Calculated properties

At the r2SCAN, for the best-conducting or the mean polarisation level, orthorhombic CaNbO$_{3}$ (wavelength: 633, thickness: 10) shows an energy of the lowest plasmon for the best-conducting or the mean polarisation of 2.09 eV.